{"compound": "La3AuO6", "space_group": "P2/m", "method": "r2SCAN meta-GGA", "La-projected mean phonon frequency [cm⁻¹]": 138, "Au-projected mean phonon frequency [cm⁻¹]": 151, "O-projected mean phonon frequency [cm⁻¹]": 376}
{"compound": "D023 MgAg3", "method": "r2SCAN meta-GGA", "L* value": 95, "CIE 1976 a* coordinate": -1, "CIE 1976 b* coordinate": 25, "C*ab": 25}
{"compound": "cubic GeF3", "space_group": "#225", "method": "HSE06 hybrid DFT", "calculated Eg^dir [eV]": 5.81, "calculated E_gap with SO coupling [eV]": 5.15}
{"compound": "orthorhombic Sr4AsNTe", "space_group": "#63", "system": "holes in the valence band", "method": "r2SCAN+SOC", "remark": "The undoped crystal's own electrons and holes change the coefficient by 10 μV/K or more up to 10¹⁹ per cm³ at 900 K, and the second set's often at heavier doping and lower temperature too. Those values hang on the gap, and on giving electrons and holes the same relaxation time. r2SCAN usually makes a gap too narrow. HSE06 gives these bands a gap of 1.13 eV", "Seebeck coefficient at 900 K and a carrier concentration of 1e+18 cm⁻³ [uV/K]": 120, "Seebeck coefficient at 900 K and a carrier concentration of 1e+19 cm⁻³ [uV/K]": 447, "Seebeck coefficient at 900 K and a carrier concentration of 1e+20 cm⁻³ [uV/K]": 278, "Seebeck coefficient at 900 K and a carrier concentration of 1e+21 cm⁻³ [uV/K]": 112}
{"compound": "tetragonal BaPdPtAl2 intermetallic", "space_group": "#129", "method": "r2SCAN meta-GGA", "η of the EFG at Ba": 0.00, "principal EFG component Vzz at the Pd site [×10²¹ V/m²]": 11.5, "η of the EFG at Pd": 0.00}
{"compound": "monoclinic ordered Mg0.8Zn0.2O", "space_group": "#12", "method": "r2SCAN+rVV10", "r2SCAN-BTE phonon thermal conductivity at 300 K, maximised over all directions [W/m·K]": 22.99, "isotope effect P = κ_pure/κ_nat − 1 on the lattice thermal conductivity at 300 K in vdW-corrected r2SCAN [%]": 4.3}
{"compound": "monoclinic BiSbTe3", "space_group": "#12", "system": "tellurium-site phosphorus (next to 4 Te), 16.7% P doping", "method": "r2SCAN-L", "remark": "doubtful: it relaxed to a cell whose proportions differ from the given one's by over 8%", "electronic DOS in a window of about ±0.4 eV centered on the Fermi energy [states/eV per atom]": 0.333}
{"compound": "polar orthorhombic HfO2", "space_group": "#29", "system": "hafnium-site silicon paired with an oxygen self-interstitial", "method": "HSE06 hybrid DFT", "remark": "some electrons of Si_Hf–O_i(-4) may be the host's own", "binding energy of the complex (positive means attraction) for EF at the CBM [eV]": 0.29}